Simulation summary

Within HSE06 + SOC, electron carriers in SrAlB3O7 (space group Cmme, orthorhombic) is found to have a thermoelectric power (TEP) at 900 K with doping of 1e+18 per cubic centimetre of -609 uV/K, a thermoelectric power (TEP) at 900 K with doping of 1e+19 per cubic centimetre of -411 uV/K, a thermoelectric power (TEP) at 900 K with doping of 1e+20 per cubic centimetre of -223 uV/K and a thermoelectric power (TEP) at 900 K with doping of 1e+21 per cubic centimetre of -84 uV/K.

Hole carriers in spinel magnesium orthogermanate was studied in r2SCAN + SOC, where its thermoelectric power (TEP) at 900 K with doping of 1e+18 per cubic centimetre equals 889 uV/K, its thermoelectric power (TEP) at 900 K with doping of 1e+19 per cubic centimetre equals 690 uV/K, its thermoelectric power (TEP) at 900 K with doping of 1e+20 per cubic centimetre equals 492 uV/K and its thermoelectric power (TEP) at 900 K with doping of 1e+21 per cubic centimetre equals 296 uV/K.

Within r2SCAN + SOC, electrons in CuCoSnS4 (space group Imma) (remark: The undoped crystal's own electrons and holes change the coefficient by 10 μV/K or more up to 10¹⁹ per cm³ at 600 K and up to 10²⁰ at 900 K, and the second set's often at heavier doping and lower temperature too. Those values hang on the gap, and on giving electrons and holes the same relaxation time. r2SCAN usually makes a gap too narrow) is found to have a thermoelectric power (TEP) at 900 K with doping of 1e+18 per cubic centimetre of -189 uV/K, a thermoelectric power (TEP) at 900 K with doping of 1e+19 per cubic centimetre of -263 uV/K, a thermoelectric power (TEP) at 900 K with doping of 1e+20 per cubic centimetre of -327 uV/K and a thermoelectric power (TEP) at 900 K with doping of 1e+21 per cubic centimetre of -159 uV/K.

Within HSE06 + SOC, electron carriers in spinel magnesium scandium sulfide is found to have a thermoelectric power (TEP) at 900 K with doping of 1e+18 per cubic centimetre of -630 uV/K, a thermoelectric power (TEP) at 900 K with doping of 1e+19 per cubic centimetre of -434 uV/K, a thermoelectric power (TEP) at 900 K with doping of 1e+20 per cubic centimetre of -254 uV/K and a thermoelectric power (TEP) at 900 K with doping of 1e+21 per cubic centimetre of -121 uV/K.

Within HSE06 + SOC, hole carriers in Ga8As7P (space group F-43m, cubic) is found to have a thermoelectric power (TEP) at 900 K with doping of 1e+18 per cubic centimetre of 619 uV/K, a thermoelectric power (TEP) at 900 K with doping of 1e+19 per cubic centimetre of 422 uV/K, a thermoelectric power (TEP) at 900 K with doping of 1e+20 per cubic centimetre of 238 uV/K and a thermoelectric power (TEP) at 900 K with doping of 1e+21 per cubic centimetre of 101 uV/K.

Electron carriers in BaAgAlF6 (space group P312, trigonal) was studied in HSE06 + SOC, where its thermoelectric power (TEP) at 900 K with doping of 1e+18 per cubic centimetre equals -573 uV/K, its thermoelectric power (TEP) at 900 K with doping of 1e+19 per cubic centimetre equals -376 uV/K and its thermoelectric power (TEP) at 900 K with doping of 1e+20 per cubic centimetre equals -188 uV/K.

Electron carriers in CaAu2GeSe4 (space group I222, orthorhombic) was studied in HSE06 + SOC, where its thermoelectric power (TEP) at 900 K with doping of 1e+18 per cubic centimetre equals -577 uV/K, its thermoelectric power (TEP) at 900 K with doping of 1e+19 per cubic centimetre equals -381 uV/K, its thermoelectric power (TEP) at 900 K with doping of 1e+20 per cubic centimetre equals -199 uV/K and its thermoelectric power (TEP) at 900 K with doping of 1e+21 per cubic centimetre equals -79 uV/K.

Within r2SCAN + SOC, hole carriers in keatite (silica) (remark: The holes are so heavy that they may hop rather than move in bands, which the calculation assumes) is found to have a thermoelectric power (TEP) at 900 K with doping of 1e+18 per cubic centimetre of 856 uV/K, a thermoelectric power (TEP) at 900 K with doping of 1e+19 per cubic centimetre of 658 uV/K, a thermoelectric power (TEP) at 900 K with doping of 1e+20 per cubic centimetre of 460 uV/K and a thermoelectric power (TEP) at 900 K with doping of 1e+21 per cubic centimetre of 262 uV/K.

Hole carriers in SmCuSn (space group P6_3mc, hexagonal) was studied in HSE06 hybrid DFT, where its thermoelectric power (TEP) at 900 K with doping of 1e+18 per cubic centimetre equals -27 uV/K, its thermoelectric power (TEP) at 900 K with doping of 1e+19 per cubic centimetre equals -27 uV/K, its thermoelectric power (TEP) at 900 K with doping of 1e+20 per cubic centimetre equals -24 uV/K and its thermoelectric power (TEP) at 900 K with doping of 1e+21 per cubic centimetre equals 15 uV/K.

Hole carriers in wadeite-type potassium tetrasilicate was studied in HSE06 + SOC, where its thermoelectric power (TEP) at 900 K with doping of 1e+18 per cubic centimetre equals 797 uV/K, its thermoelectric power (TEP) at 900 K with doping of 1e+19 per cubic centimetre equals 599 uV/K, its thermoelectric power (TEP) at 900 K with doping of 1e+20 per cubic centimetre equals 400 uV/K and its thermoelectric power (TEP) at 900 K with doping of 1e+21 per cubic centimetre equals 202 uV/K.

Within HSE06 + SOC, electron carriers in cubic perovskite barium zirconate is found to have a thermoelectric power (TEP) at 900 K with doping of 1e+18 per cubic centimetre of -688 uV/K, a thermoelectric power (TEP) at 900 K with doping of 1e+19 per cubic centimetre of -490 uV/K, a thermoelectric power (TEP) at 900 K with doping of 1e+20 per cubic centimetre of -296 uV/K and a thermoelectric power (TEP) at 900 K with doping of 1e+21 per cubic centimetre of -127 uV/K.

Within r2SCAN + SOC, holes in Y3AuO6 (space group P-1) is found to have a thermoelectric power (TEP) at 900 K with doping of 1e+18 per cubic centimetre of 788 uV/K, a thermoelectric power (TEP) at 900 K with doping of 1e+19 per cubic centimetre of 590 uV/K, a thermoelectric power (TEP) at 900 K with doping of 1e+20 per cubic centimetre of 392 uV/K and a thermoelectric power (TEP) at 900 K with doping of 1e+21 per cubic centimetre of 198 uV/K.

Within HSE06 + SOC, electron carriers in potassium barium phosphate (KBaPO4) (space group Pnma, orthorhombic) is found to have a thermoelectric power (TEP) at 900 K with doping of 1e+18 per cubic centimetre of -542 uV/K, a thermoelectric power (TEP) at 900 K with doping of 1e+19 per cubic centimetre of -345 uV/K and a thermoelectric power (TEP) at 900 K with doping of 1e+20 per cubic centimetre of -162 uV/K.

Electron carriers in YZnF5 (space group C2/c, monoclinic) was studied in r2SCAN + SOC, where its thermoelectric power (TEP) at 900 K with doping of 1e+18 per cubic centimetre equals -568 uV/K, its thermoelectric power (TEP) at 900 K with doping of 1e+19 per cubic centimetre equals -370 uV/K and its thermoelectric power (TEP) at 900 K with doping of 1e+20 per cubic centimetre equals -183 uV/K.

Electron carriers in SrNiTeO6 (space group P312, trigonal) was studied in HSE06 + SOC, where its thermoelectric power (TEP) at 900 K with doping of 1e+18 per cubic centimetre equals -808 uV/K, its thermoelectric power (TEP) at 900 K with doping of 1e+19 per cubic centimetre equals -609 uV/K, its thermoelectric power (TEP) at 900 K with doping of 1e+20 per cubic centimetre equals -411 uV/K and its thermoelectric power (TEP) at 900 K with doping of 1e+21 per cubic centimetre equals -214 uV/K.

Holes in Ag2HgGeTe2S2 (space group Fmm2) was studied in HSE06 + SOC, where its thermoelectric power (TEP) at 900 K with doping of 1e+18 per cubic centimetre equals -86 uV/K, its thermoelectric power (TEP) at 900 K with doping of 1e+19 per cubic centimetre equals 319 uV/K, its thermoelectric power (TEP) at 900 K with doping of 1e+20 per cubic centimetre equals 299 uV/K and its thermoelectric power (TEP) at 900 K with doping of 1e+21 per cubic centimetre equals 119 uV/K.

Electrons in LiOH·H2O (space group C2/m) was studied in r2SCAN + SOC, where its thermoelectric power (TEP) at 900 K with doping of 1e+18 per cubic centimetre equals -562 uV/K, its thermoelectric power (TEP) at 900 K with doping of 1e+19 per cubic centimetre equals -365 uV/K and its thermoelectric power (TEP) at 900 K with doping of 1e+20 per cubic centimetre equals -179 uV/K.

Within r2SCAN + SOC, electron carriers in Ge2TeSe (space group Pmc2_1, orthorhombic) (remark: The undoped crystal's own electrons and holes change the coefficient by 10 μV/K or more up to 10¹⁹ per cm³ at 600 K and up to 10²⁰ at 900 K, and the second set's often at heavier doping and lower temperature too. Those values, of which some even have their sign reversed, hang on the gap, and on giving electrons and holes the same relaxation time. r2SCAN usually makes a gap too narrow. HSE06 gives these bands a gap of 0.36 eV) is found to have a thermoelectric power (TEP) at 900 K with doping of 1e+18 per cubic centimetre of 50 uV/K, a thermoelectric power (TEP) at 900 K with doping of 1e+20 per cubic centimetre of -201 uV/K and a thermoelectric power (TEP) at 900 K with doping of 1e+21 per cubic centimetre of -103 uV/K.

Hole carriers in monoclinic copper germanium sulfide was studied in r2SCAN + SOC (remark: The undoped crystal's own electrons and holes change the coefficient by 10 μV/K or more up to 10¹⁹ per cm³ at 600 K and up to 10¹⁹ at 900 K, and the second set's often at heavier doping and lower temperature too. Those values, of which some even have their sign reversed, hang on the gap, and on giving electrons and holes the same relaxation time. r2SCAN usually makes a gap too narrow. HSE06 gives these bands a gap of 1.20 eV), where its thermoelectric power (TEP) at 900 K with doping of 1e+18 per cubic centimetre equals -76 uV/K, its thermoelectric power (TEP) at 900 K with doping of 1e+19 per cubic centimetre equals 172 uV/K, its thermoelectric power (TEP) at 900 K with doping of 1e+20 per cubic centimetre equals 337 uV/K and its thermoelectric power (TEP) at 900 K with doping of 1e+21 per cubic centimetre equals 163 uV/K.

Within r2SCAN + SOC, electron carriers in Ca5Te4S (space group Immm, orthorhombic) is found to have a thermoelectric power (TEP) at 900 K with doping of 1e+18 per cubic centimetre of -632 uV/K, a thermoelectric power (TEP) at 900 K with doping of 1e+19 per cubic centimetre of -434 uV/K, a thermoelectric power (TEP) at 900 K with doping of 1e+20 per cubic centimetre of -242 uV/K and a thermoelectric power (TEP) at 900 K with doping of 1e+21 per cubic centimetre of -88 uV/K.

Electron carriers in SrGeV2O8 (space group C2/c, monoclinic) was studied in HSE06 + SOC, where its thermoelectric power (TEP) at 900 K with doping of 1e+18 per cubic centimetre equals -802 uV/K, its thermoelectric power (TEP) at 900 K with doping of 1e+19 per cubic centimetre equals -603 uV/K, its thermoelectric power (TEP) at 900 K with doping of 1e+20 per cubic centimetre equals -404 uV/K and its thermoelectric power (TEP) at 900 K with doping of 1e+21 per cubic centimetre equals -202 uV/K.

Electron carriers in Bi3O4Cl (space group C2/c, monoclinic) was studied in r2SCAN + SOC, where its thermoelectric power (TEP) at 900 K with doping of 1e+18 per cubic centimetre equals -629 uV/K, its thermoelectric power (TEP) at 900 K with doping of 1e+19 per cubic centimetre equals -432 uV/K, its thermoelectric power (TEP) at 900 K with doping of 1e+20 per cubic centimetre equals -242 uV/K and its thermoelectric power (TEP) at 900 K with doping of 1e+21 per cubic centimetre equals -95 uV/K.

Within r2SCAN + SOC, hole carriers in LaGaF6 (space group Fm-3m, cubic) (remark: The holes are so heavy that they may hop rather than move in bands, which the calculation assumes) is found to have a thermoelectric power (TEP) at 900 K with doping of 1e+18 per cubic centimetre of 933 uV/K, a thermoelectric power (TEP) at 900 K with doping of 1e+19 per cubic centimetre of 735 uV/K, a thermoelectric power (TEP) at 900 K with doping of 1e+20 per cubic centimetre of 536 uV/K and a thermoelectric power (TEP) at 900 K with doping of 1e+21 per cubic centimetre of 338 uV/K.

Within HSE06 + SOC, hole carriers in barium calcium tungstate (Ba2CaWO6) (space group C2/m, monoclinic) is found to have a thermoelectric power (TEP) at 900 K with doping of 1e+18 per cubic centimetre of 871 uV/K, a thermoelectric power (TEP) at 900 K with doping of 1e+19 per cubic centimetre of 673 uV/K, a thermoelectric power (TEP) at 900 K with doping of 1e+20 per cubic centimetre of 474 uV/K and a thermoelectric power (TEP) at 900 K with doping of 1e+21 per cubic centimetre of 276 uV/K.